{"formula": "AsFSrZn", "sg": "P4/nmm", "case": "(101) surface plane", "xc": "DFT (r2SCAN)", "γ_surf [J/m^2]": 0.69}
{"formula": "Sr6MnN5", "sg": "P63/mcm", "xc": "DFT (r2SCAN)", "Mn–N nearest-neighbor distance [Å]": 1.78, "Sr–N nearest-neighbor distance [Å]": 2.57}
{"formula": "MgZnPtO4", "sg": "Imma", "case": "at 600 K", "xc": "DFT (r2SCAN)", "100 × F_cubic/F_harmonic at classical thermal displacements": 21, "percentage contribution of four-phonon processes to the scattering of heat-carrying phonons": 12, "tunnelling contribution as a percentage of thermal conductivity": 3}
{"formula": "ordered Ga1.75Al0.25O3", "sg": "P-1", "xc": "DFT (r2SCAN)", "formation energy from the elements [eV per atom]": -2.24}